| Compound | Space group | Theory | Unit cell volume (Z = 2) [Å³] |
|---|---|---|---|
| hafnium telluride (HfTe4) | P4/nbm | r2SCAN+rVV10 | 308.1 |